1. cubic Ta₂WFe (space group Fm-3m): DFT-r2SCAN formation energy from the elements -0.01 eV atom⁻¹
2. Y3InTe2 (space group Immm): DFT-r2SCAN formation energy from the elements -1.26 eV atom⁻¹
3. tetragonal NaMgAsO₄ (space group I-4): SevenNet-0 (machine-learned potential) formation energy from the elements -1.95 eV atom⁻¹
4. tetragonal La₂IrIn₈ (space group P4/mmm): DFT-r2SCAN formation energy from the elements -0.56 eV atom⁻¹
5. SrCaTl (space group Pnma): DFT-r2SCAN formation energy from the elements -0.43 eV atom⁻¹
6. Ca2AuP (space group R-3m): r²SCAN+rVV10 formation energy from the elements -1.01 eV atom⁻¹
7. Sb2S2Te (space group R3m): r²SCAN+SOC (remark: doubtful: it includes the strain energy of another functional's geometry) formation energy from the elements -0.20 eV atom⁻¹
8. hexagonal Mg₃Y₃RhAgZn (space group P-6): DFT (LDA) (remark: doubtful: it includes the strain energy of another functional's geometry) formation energy from the elements -0.40 eV atom⁻¹
9. cubic V₆InSb (space group Pm-3): WC (remark: doubtful: it includes the strain energy of another functional's geometry) formation energy from the elements -0.02 eV atom⁻¹
10. VₓMo₁₋ₓP₄ (x = 0.25) (space group C2/c), chemically disordered alloy: DFT-r2SCAN formation energy from the elements -0.41 eV atom⁻¹
11. trigonal HfBe₂C₂ (space group P-3m1): DFT-HSE06 formation energy from the elements -0.53 eV atom⁻¹
12. tetragonal AlB₂P₂As (space group I-4m2): SCAN (remark: doubtful: it includes the strain energy of another functional's geometry) formation energy from the elements -0.26 eV atom⁻¹
13. perovskite CdVO₃ (space group Pnma): r²SCAN+U formation energy from the elements -2.02 eV atom⁻¹
14. orthorhombic calcium zirconium trioxide (space group Amm2): RPA@r²SCAN (remark: doubtful: it includes the strain energy of another functional's geometry) formation energy from the elements -3.42 eV atom⁻¹; vs expt.: CaZrO3 (Pnma): formation enthalpy = -1766.9 kJ/mol, or -3.6625 eV/atom (298 K)
15. trigonal HgCdSe₂ (space group P3m1): r²SCAN+rVV10 formation energy from the elements -0.47 eV atom⁻¹
16. orthorhombic CsCdP₃O₉ (space group Pnma): DFT-r2SCAN formation energy from the elements -2.29 eV atom⁻¹